DFT results

1. beryllium-doped GaP with a dopant concentration of 10^18.35 cm⁻³, annealed at 350 °C after growth at 850 °C, an anion share of 0.5 and a hydrogen partial pressure of 10^−3.5 bar: VASP (PBEsol with hybrid band edges) common logarithm of the number of holes per cubic centimeter 18.25, acceptor level EA 0.0392 eV, log10 of the compensating charge density in e/cm³ 15.78, supersaturation of the dopant -0.380 eV
2. Li8BaCd [R-3m]: r²SCAN formation energy 0.0 eV atom⁻¹
3. 3C-SiC [F-43m]: LDA TDDFT reflectance at 58.4 nm 37.5 %, TDDFT reflectance at 30.4 nm 0.69 %, 1/α at 58.4 nm (TDDFT) 11.8 nm, 1/α at 30.4 nm (TDDFT) 53.9 nm
4. TaMo3 [Fm-3m]: GGA-PBE density of states within about 0.4 eV of the Fermi energy 0.514 states/eV per atom, mixing energy relative to Mo and Ta in the Im-3m structure -113.1 meV per atom
5. K2Mg2SbP [Imma]: PET-OMAD-S (machine-learned potential) polycrystalline transverse sound velocity 2.428 km s⁻¹, Debye temperature ΘD from the average sound velocity 263.2 K
6. NbTc2Al [Fm-3m]: r²SCAN density ρ 8.73 g cm⁻³, cohesive energy of the solid 6.05 eV atom⁻¹, D(EF) 0.90 per eV per atom
7. ordered Cd0.5Hg0.5S [P-4m2]: GGA-PBEsol (remark: doubtful) average linear CTE at room temperature 3.093 10⁻⁶/K
8. Cs2Mn2V3O11 [Cm]: r2SCAN+U magnetic moment per atom 0.0 μB per atom